Hf<sub>4</sub>O<sub>4</sub>TeS<sub>3</sub> (space group I4mm)
functional: SevenNet-0+D3(BJ) (machine-learned potential)
modulus of rigidity (Hill average): 37.63 GPa
E<sub>Hill</sub>: 93.39 GPa
C<sub>11</sub>: 201.0 GPa
C<sub>12</sub>: 43.83 GPa
C<sub>13</sub>: 26.27 GPa
C<sub>33</sub>: 54.49 GPa

SnGe<sub>4</sub>SiN<sub>8</sub> (space group I-4)
functional: r²SCAN
modulus of rigidity (Hill average): 98.56 GPa
E<sub>Hill</sub>: 254.1 GPa
C<sub>11</sub>: 278.2 GPa
C<sub>12</sub>: 165.6 GPa
C<sub>13</sub>: 161.2 GPa

MgLi<sub>2</sub>Br<sub>3</sub>Cl (space group Amm2)
functional: PET-OMat-S (machine-learned potential)
modulus of rigidity (Hill average): 13.41 GPa
E<sub>Hill</sub>: 33.04 GPa
largest normal-mode wavenumber at the simulation cell's Brillouin-zone center: 332.9 cm-1
mixing enthalpy with respect to Cmmm Li<sub>2</sub>MgBr<sub>4</sub> and Cmmm Li<sub>2</sub>MgCl<sub>4</sub>: 4.439 meV/atom
Voigt-Reuss-Hill Poisson ratio ν<sub>VRH</sub>: 0.232
aggregate compressional wave velocity V<sub>P</sub>: 3.470 km s⁻¹

NaInS2 (space group P-3m1)
functional: PET-MAD-S 1.6 (machine-learned potential)
modulus of rigidity (Hill average): 25.02 GPa
E<sub>Hill</sub>: 64.46 GPa
C<sub>11</sub>: 104.8 GPa
C<sub>12</sub>: 43.60 GPa
C<sub>13</sub>: 19.56 GPa
C<sub>33</sub>: 88.20 GPa

Ni<sub>2</sub>NbSi<sub>3</sub> (space group R3m)
functional: PET-OMat-S (machine-learned potential)
modulus of rigidity (Hill average): 65.01 GPa
E<sub>Hill</sub>: 171.3 GPa
C<sub>11</sub>: 240.7 GPa
C<sub>12</sub>: 107.0 GPa
C<sub>13</sub>: 113.0 GPa
C<sub>33</sub>: 264.8 GPa

Mo<sub>2</sub>V<sub>2</sub>O<sub>7</sub> (space group C2/m)
functional: PET-OMat-S (machine-learned potential)
remark: doubtful: it relaxed to a cell whose proportions differ from the given one's by over 8%
modulus of rigidity (Hill average): 34.73 GPa
E<sub>Hill</sub>: 94.91 GPa
Voigt-Reuss-Hill Poisson ratio ν<sub>VRH</sub>: 0.366
aggregate compressional wave velocity V<sub>P</sub>: 6.074 km s⁻¹
transverse wave speed c<sub>T</sub> in a polycrystalline solid: 2.788 km s⁻¹
Debye temperature from elastic constants: 390.8 K

PtAgSn6 (space group R-3)
functional: PET-OMat-S (machine-learned potential)
modulus of rigidity (Hill average): 13.46 GPa
E<sub>Hill</sub>: 37.34 GPa
C<sub>11</sub>: 79.85 GPa
C<sub>12</sub>: 54.49 GPa
C<sub>13</sub>: 39.29 GPa
C<sub>33</sub>: 73.93 GPa

CoMoSi (space group P-62m)
functional: MACE-MPA-0 (machine-learned potential)
modulus of rigidity (Hill average): 108.7 GPa
E<sub>Hill</sub>: 286.4 GPa
C<sub>11</sub>: 372.7 GPa
C<sub>12</sub>: 159.2 GPa
C<sub>13</sub>: 238.3 GPa
C<sub>33</sub>: 349.8 GPa

Mg<sub>3</sub>S<sub>2</sub>Se (space group Immm)
functional: PET-OMAD-S (machine-learned potential)
modulus of rigidity (Hill average): 48.53 GPa
E<sub>Hill</sub>: 119.6 GPa
Voigt-Reuss-Hill Poisson ratio ν<sub>VRH</sub>: 0.232
aggregate compressional wave velocity V<sub>P</sub>: 6.534 km s⁻¹
transverse wave speed c<sub>T</sub> in a polycrystalline solid: 3.858 km s⁻¹
Debye temperature from elastic constants: 482.6 K

Ti2MnRh2AuGa2 (space group P-4m2), on the lattice of Ti2MnRh2CuGa2
functional: PET-OMat-S (machine-learned potential)
modulus of rigidity (Hill average): 66.11 GPa
E<sub>Hill</sub>: 180.7 GPa
C<sub>11</sub>: 340.2 GPa
C<sub>12</sub>: 124.4 GPa
C<sub>13</sub>: 206.5 GPa
C<sub>33</sub>: 273.0 GPa

Cd<sub>5</sub>BeS<sub>4</sub>Te<sub>2</sub> (space group P3m1)
functional: PBEsol
modulus of rigidity (Hill average): 17.21 GPa
E<sub>Hill</sub>: 46.82 GPa
C<sub>11</sub>: 77.36 GPa
C<sub>12</sub>: 44.21 GPa
C<sub>13</sub>: 40.07 GPa
C<sub>33</sub>: 102.7 GPa

Cs3RbCl4 (space group Im-3m)
functional: PET-MAD-S 1.6 (machine-learned potential)
modulus of rigidity (Hill average): 12.47 GPa
E<sub>Hill</sub>: 30.13 GPa
C<sub>11</sub>: 38.98 GPa
C<sub>12</sub>: 6.28 GPa
C<sub>44</sub>: 10.40 GPa
Voigt-Reuss-Hill Poisson ratio ν<sub>VRH</sub>: 0.208